Computed values

Crystal  Symmetry  Theory  Result
Ti$_{3}$Cu$_{4}$Al$_{2}$  P-3m1  EAM (force field)  cell volume V 135.9 Å³; number of formula units Z 1; volume per atom 15.10 Å³
Nb3SI3Br4  P3m1  r2SCAN+rVV10  cell volume V (Z = 1) 306.7 Å³
ErHfC$_{4}$  Pmmm  PBEsol  cell volume V 60.23 Å³; number of atoms in the cell 6; volume per atom 10.04 Å³
TlBiO$_{3}$  R3c  HSE06  cell volume V (hexagonal axes) 471.6 Å³; number of atoms in the cell 30
MnNiIrPt  Pmmm  PBEsol  cell volume V 51.65 Å³; number of formula units Z 1
CeMn26Co27  Pm-3m  r2SCAN  cell volume V (Z = 1) 635.0 Å³; volume per atom 11.76 Å³
WSiC2  P63mc  PBE  cell volume V (Z = 2) 94.23 Å³; volume per atom 11.78 Å³
Na$_{3}$La$_{3}$S$_{3}$Te$_{2}$Se  Cm  HSE06  cell volume V (24 atoms) 695.3 Å³
Sc$_{5}$InN$_{6}$  C2/m  PBEsol  cell volume V (24 atoms) 273.1 Å³; volume per atom 11.38 Å³
InGa3N4  P3m1  rSCAN  cell volume V 99.32 Å³; number of formula units Z 1
Nb$_{3}$Si  Pmmn  MS-PBEl  cell volume V 133.5 Å³; number of formula units Z 2
SrMgGe  P4/nmm  r2SCAN  cell volume V (Z = 2) 157.0 Å³